Al1 F48 Ga7 Rh8 in R-3 | r2SCAN0 | total magnetic moment 0.00 μB per formula unit
Ni5 Pt1 in P-6m2 | WC (remark: another spin order may be lower) | total magnetic moment 3.55 μB per formula unit
K2MoI2Cl4 in C2/m | r2SCAN+U+rVV10 | total magnetic moment 0.00 μB per formula unit
tetragonal SrRuO3 in I4/mcm | PBE | total magnetic moment 1.57 μB per formula unit
Co4 Cu1 Pt5 in P4/mmm | LDA (remark: another spin order may be lower) | total magnetic moment 8.86 μB per formula unit
Ba1 O17 V10 in C2/c | r2SCAN+U (remark: the magnetic order is undecided) | total magnetic moment 10.00 μB per formula unit
Co2 S6 Zr9 in P-62m | r²SCAN | total magnetic moment 0.00 μB per formula unit
La2Al4O9 in Pbam | r²SCAN | total magnetic moment 0.00 μB per formula unit
Ba2 Sr1 Te7 Th1 in Imm2 | r2SCAN+rVV10 | total magnetic moment 0.00 μB per formula unit
TiRh2Zn in Fm-3m | r²SCAN | total magnetic moment 0.00 μB per formula unit
Co3 Mo1 Si2 in P4/mmm | PBEsol+SOC (remark: another spin order may be lower) | total magnetic moment 1.56 μB per formula unit
Co1 Fe4 Ge2 in R-3m | r²SCAN | total magnetic moment 11.11 μB per formula unit
VCr in Imma | r²SCAN | total magnetic moment 0.00 μB per formula unit
CsYCr2O6 in P4/mmm | HSE06 (remark: another spin order may be lower) | total magnetic moment 4.0 μB per formula unit
Si3N4 in P2/m | r²SCAN | total magnetic moment 0.00 μB per formula unit
Ag1 Cs8 in I4/m | r²SCAN | total magnetic moment 0.00 μB per formula unit
Hf1 N2 Ti1 in R-3m | r²SCAN | total magnetic moment 0.00 μB per formula unit
B2 Co1 La1 Ni1 in I-4m2 | r²SCAN | total magnetic moment 0.00 μB per formula unit
Al3 Ca1 Pd2 in P6/mmm | PBE | total magnetic moment 0.00 μB per formula unit
Ba2 Ni1 O9 Se3 in P-1 | PBE+U (remark: another spin order may be lower) | total magnetic moment 2.00 μB per formula unit
As4 Co6 Sc1 in P-6m2 | r²SCAN | total magnetic moment 0.00 μB per formula unit
LiVF5·H2O in C2 | r2SCAN+U (remark: the magnetic order is undecided) | total magnetic moment 1.0 μB per formula unit
Cr1 K1 S7 Sb2 in C2 | PBE (remark: another spin order may be lower) | total magnetic moment 3.00 μB per formula unit
Ag1 Co7 in Fmm2 | PBEsol (remark: another spin order may be lower) | total magnetic moment 11.13 μB per formula unit